formula & space group & case & theory & remark & result \\
\hline
monoclinic ordered Sc₀.₁₂₅Al₀.₈₇₅N & Cm & - & hybrid DFT (HSE06) & - & high-frequency dielectric constant 4.39; frequency of the lowest-lying optic mode at the zone centre 198 cm^-1; maximum zone-center phonon frequency with LO-TO splitting 903 cm^-1 \\
monoclinic Rb₅Li₆B₁₁O₂₂ & C2 & - & DFT (r2SCAN) & - & rate of change of the band gap with pressure 109 meV/GPa; calculated hydrostatic deformation potential of the gap (dE_g/dlnV) -5.07 eV; calculated volume deformation potential of the minimum direct band gap -4.36 eV; inverse volume compressibility 46.5 GPa \\
hexagonal Ti₃MnNi₂Ga₃ & P-62m & - & DFT (r2SCAN) & - & E_form -0.37 eV atom⁻¹ \\
berlinite (AlPO₄) & - & F substituting for O (F_O), 6c position, (x, y, z) = (0.12, 0.71, 0.27) & r2SCAN with HSE06 band edges & - & zero-phonon line for hole capture in charge state -1 4.41 eV; relaxation energy E_rel (hole capture, initial charge -1) 2.29 eV; average phonon energy for hole capture in charge state -1 62 meV; classical barrier height Eb for nonradiative h⁺ capture at q = -1 0.49 eV; Eem (radiative h⁺ capture, initial charge -1) 2.11 eV; luminescence band width at 300 K for capture of a hole by the defect with charge -1 0.97 eV \\
hexagonal GdFeNi₄ & P6/mmm & (20-21) surface plane & DFT (r2SCAN) & - & surface energy γ 2.12 J/m2 \\
rhombohedral La₃CoIn & R-3c & - & DFT (r2SCAN) & - & 5d orbital population per La atom (occupied states) 2.2; occupied La 5d band center relative to the Fermi level -1.71 eV; 4f orbital population per La atom (occupied states) 0.2; occupied La 4f band center relative to the Fermi level -1.39 eV; 3d orbital population per Co atom (occupied states) 7.9; occupied Co 3d band center relative to the Fermi level -2.26 eV \\
monoclinic KCaTiBr₆ & C2/c & - & r2SCAN+U+rVV10 & - & minimum Ti–Br interatomic distance 2.59 Å; minimum Ca–Br interatomic distance 2.86 Å; minimum K–Br interatomic distance 3.21 Å \\
I4/mmm NbPd3(001) on P-4m2 AlGaAs2(001) [zincblende (100)] & - & - & r2SCAN+rVV10 & this method failed a lab check: work of separation & ideal work of separation 2.67 J/m2 \\